compound; symmetry; system; method; result
Ni₃Fe; R3̄m, No. 166; -; DFT-r2SCAN; "avg. Bader charge (Fe) 0.23 e; avg. Bader charge (Ni) -0.08 e"
PtPd₂Sr₂; C2/c, No. 15; -; DFT-r2SCAN; N(E_F) 0.31 per eV per atom
C₆H₂₃N₃NiO₇Se; P1̄, No. 2; on the lattice of C6H23N3NiO7S; DFT-HSE06; largest single-site spin moment (m_max) 1.730 μB
Ti₂ZrScP₂; I4mm, No. 107; -; DFT-r2SCAN; "modulus of rigidity (G) 89.6 GPa; modulus of elasticity in tension 221 GPa; Poisson's coefficient ν 0.24; calculated density 4.91 g/cc; bulk modulus (K) 140 GPa; universal anisotropy 0.52"
ScPb₂NaO₆; R3, No. 146; -; r2SCAN shifted to the HSE06 gap; "refractive index at 589 nm (E ⊥ c) 2.64; n (E ∥ c, λ = 589 nm) 2.53"
In₃ZnPd₄; P4/mmm, No. 123; -; DFT-r2SCAN; "C11 158 GPa; C12 128 GPa; C13 132 GPa; C33 157 GPa; C44 61.6 GPa; C66 61.5 GPa"
IrTi₅; Cmmm, No. 65; -; DFT-r2SCAN; "modulus of rigidity (G) 51.9 GPa; modulus of elasticity in tension 138 GPa; Poisson's coefficient ν 0.33; calculated density 7.36 g/cc; bulk modulus (K) 137 GPa; universal anisotropy 0.31"
anti-ThCr2Si2-type BiDy₂O₂; -; at 2.5 GPa; PBEsol+SOC; "mean density of states in a window of roughly ±0.2 eV centred on E_F 2.301 states/eV per atom; largest single-site spin moment (m_max) 4.659 μB; maximum absolute local orbital moment 2.884 μB"